First-principles data

crystal  symmetry  functional  result
As1 Sn2 Te3 Y6  No. 12  r²SCAN+rVV10  main component V_zz of the EFG tensor at Sn 1.07 ×10²¹ V/m²; η of the EFG at Sn 0.08; main component V_zz of the EFG tensor at As -2.02 ×10²¹ V/m²; η of the EFG at As 0.32; As quadrupolar coupling magnitude 15.2 MHz; highest-frequency As NQR line 7.71 MHz
Cu1 Ga2 Ir1 La1  No. 129  r2SCAN meta-GGA  main component V_zz of the EFG tensor at La -4.29 ×10²¹ V/m²; η of the EFG at La 0.00; La quadrupolar coupling magnitude 21.4 MHz; highest-frequency La NQR line 4.58 MHz; main component V_zz of the EFG tensor at Cu -0.79 ×10²¹ V/m²; η of the EFG at Cu 0.00
Li6TlIrO6  R-3m  r2SCAN meta-GGA  main component V_zz of the EFG tensor at Li 0.179 ×10²¹ V/m²; η of the EFG at Li 0.32; Li quadrupolar coupling magnitude 0.173 MHz; highest-frequency Li NQR line 0.088 MHz
Sc6Ru5Si  Cmmm  r2SCAN meta-GGA  main component V_zz of the EFG tensor at Si -0.11 ×10²¹ V/m²; η of the EFG at Si 0.21
Rb3Cm(PO4)2  No. 164  r2SCAN meta-GGA  main component V_zz of the EFG tensor at P -2.71 ×10²¹ V/m²; η of the EFG at P 0.00
Eu1 F6 Pu1  No. 166  r²SCAN+U  main component V_zz of the EFG tensor at F 3.95 ×10²¹ V/m²; η of the EFG at F 0.06
Ba1 Br6 In1 Np1  No. 163  r²SCAN+U  main component V_zz of the EFG tensor at Ba 5.31 ×10²¹ V/m²; η of the EFG at Ba 0.00; Ba quadrupolar coupling magnitude 30.3 MHz; highest-frequency Ba NQR line 15.2 MHz; main component V_zz of the EFG tensor at In 1.20 ×10²¹ V/m²; η of the EFG at In 0.00
rhombohedral LaFeO3  R-3c  r²SCAN+U  main component V_zz of the EFG tensor at La 10.7 ×10²¹ V/m²; η of the EFG at La 0.00; La quadrupolar coupling magnitude 53.4 MHz; highest-frequency La NQR line 11.5 MHz; main component V_zz of the EFG tensor at Fe 1.09 ×10²¹ V/m²; η of the EFG at Fe 0.00
La3RuPd2  Cmmm  r2SCAN meta-GGA  main component V_zz of the EFG tensor at Ru -2.04 ×10²¹ V/m²; η of the EFG at Ru 0.71; Ru quadrupolar coupling magnitude 22.7 MHz; highest-frequency Ru NQR line 6.31 MHz
In5 Rh6 Ti1  No. 65  r2SCAN meta-GGA  main component V_zz of the EFG tensor at Ti -0.29 ×10²¹ V/m²; η of the EFG at Ti 0.94; Ti quadrupolar coupling magnitude 1.73 MHz; highest-frequency Ti NQR line 0.335 MHz
La1 Mg2 Sn1  No. 123  r2SCAN meta-GGA  main component V_zz of the EFG tensor at La 4.71 ×10²¹ V/m²; η of the EFG at La 0.00; La quadrupolar coupling magnitude 23.4 MHz; highest-frequency La NQR line 5.02 MHz; main component V_zz of the EFG tensor at Mg -0.86 ×10²¹ V/m²; η of the EFG at Mg 0.61
cubic Laves phase HfFe2  -  r2SCAN meta-GGA  main component V_zz of the EFG tensor at Hf 0.00 ×10²¹ V/m²; main component V_zz of the EFG tensor at Fe -5.21 ×10²¹ V/m²; η of the EFG at Fe 0.00